Ba2AgAu2 (space group Immm)
functional: r²SCAN
spectral width of the indefinite-permittivity range: 0.00 eV
average imaginary part of the interband relative permittivity (800–2500 nm): 23

delta-MoN (space group P63mc)
functional: r²SCAN
spectral width of the indefinite-permittivity range: 0.00 eV
average imaginary part of the interband relative permittivity (800–2500 nm): 56

Al2Ga3 (space group P-1, no. 2)
functional: r²SCAN
spectral width of the indefinite-permittivity range: 0.00 eV
average imaginary part of the interband relative permittivity (800–2500 nm): 108

Nb11Ti (space group Cmmm, no. 65)
functional: r²SCAN
spectral width of the indefinite-permittivity range: 0.00 eV
average imaginary part of the interband relative permittivity (800–2500 nm): 27

CuPtPd6 (space group P4/mmm, no. 123)
functional: r²SCAN
spectral width of the indefinite-permittivity range: 0.00 eV
average imaginary part of the interband relative permittivity (800–2500 nm): 62

AuTh2 (space group I4/mcm, no. 140)
functional: r²SCAN
spectral width of the indefinite-permittivity range: 0.00 eV
average imaginary part of the interband relative permittivity (800–2500 nm): 71

Ag2MgBa (space group Pmmn, no. 59)
functional: r²SCAN
spectral width of the indefinite-permittivity range: 0.00 eV
average imaginary part of the interband relative permittivity (800–2500 nm): 25

AlZn3Mg4Sr2 (space group P-4m2, no. 115)
functional: r²SCAN
spectral width of the indefinite-permittivity range: 0.00 eV
average imaginary part of the interband relative permittivity (800–2500 nm): 30

LaNi2SnAs (space group P4/nmm)
functional: r²SCAN
spectral width of the indefinite-permittivity range: 0.00 eV
average imaginary part of the interband relative permittivity (800–2500 nm): 29

PuOs3B2 (space group P6/mmm)
functional: r²SCAN
spectral width of the indefinite-permittivity range: 0.00 eV
average imaginary part of the interband relative permittivity (800–2500 nm): 47

K2NiF4-type Ba2RuO4 (space group I4/mmm)
functional: r²SCAN
spectral width of the indefinite-permittivity range: 0.89 eV
average imaginary part of the interband relative permittivity (800–2500 nm): 0.03

GaCuFe2 (space group I4/mmm, no. 139)
functional: r²SCAN
spectral width of the indefinite-permittivity range: 0.00 eV
average imaginary part of the interband relative permittivity (800–2500 nm): 26